DFT (LDA) run on Al4CoCuIr2 in C222, orthorhombic finished: unit cell volume (16 atoms) = 205.5 Å³